Calculated properties

| crystal | symmetry | theory | onset of direct absorption at 1 per μm [eV] | calculated onset above band gap [eV] | onset of direct absorption at 10 per μm [eV] | direct absorption at 589 nm [per μm] | efficiency of an ideal solar cell 0.5 μm thick by direct absorption [%] |
|---|---|---|---|---|---|---|---|
| C28H34Cl4Cu2N4O2 | P1 | r2SCAN+rVV10 shifted to the HSE06 gap | 2.88 | 0.02 | 3.66 | 0.00 | 3.6 |
| PbLiRbF6 | P-31c | r2SCAN shifted to the HSE06 gap | 5.82 | 0.12 | 6.15 | 0.00 | 0.0 |